Simulation summary

r²SCAN+U run on Cs2NiPdF6 (space group R-3m) finished: cell volume V (hexagonal axes, 60 atoms) = 1006 Å³, volume per atom = 16.77 Å³